{"compound": "TaSi4Ge5", "space_group": "I-4m2", "method": "SevenNet-0 (machine-learned potential)", "cell volume V [Å³]": 446.5, "number of atoms in the cell": 20}